Simulation summary

[r2SCAN] La3ReO6Cl3 (P63/m): electric field gradient Vzz at Cl = -3.40 ×10²¹ V/m², EFG asymmetry parameter η at the Cl site = 0.47, magnitude of e²qQ/h at the Cl site = 6.71 MHz, maximum chlorine nuclear quadrupole resonance (NQR) frequency = 3.48 MHz
[HSEsol] α-quartz germanium(IV) oxide: theoretical Eg^dir = 5.64 eV, theoretical band gap with SOC = 5.56 eV, density = 4.27 g/cm³, energy relative to competing phases = 78 meV per atom [expt.: band gap 6.6 eV (hexagonal, quartz type), density 4.228 g/cm³ (hexagonal, α-quartz type)]